With r²SCAN+SOC, we obtain for electrons as charge carriers in zinc silicate phase III a S (900 K, doping 1e+18 cm⁻³) of -512 uV/K, a S (900 K, doping 1e+19 cm⁻³) of -316 uV/K and a S (900 K, doping 1e+20 cm⁻³) of -140 uV/K.
Calculations on electrons as charge carriers in 6R-lead iodide with r²SCAN+SOC yield a S (900 K, doping 1e+18 cm⁻³) of -602 uV/K, a S (900 K, doping 1e+19 cm⁻³) of -404 uV/K, a S (900 K, doping 1e+20 cm⁻³) of -212 uV/K and a S (900 K, doping 1e+21 cm⁻³) of -56 uV/K.